{"formula": "Sr3SiO5", "sg": "I4/mcm", "xc": "r2SCAN meta-GGA", "mean Bader basin volume (Sr) [Å³]": 16.2, "mean Bader basin volume (Si) [Å³]": 2.8, "mean Bader basin volume (O) [Å³]": 15.2}
{"formula": "monoclinic Co₄MgO₈", "sg": "C2/m, No. 12", "xc": "r²SCAN+U", "mean Bader basin volume (Mg) [Å³]": 4.9, "mean Bader basin volume (Co) [Å³]": 6.9, "mean Bader basin volume (O) [Å³]": 12.3}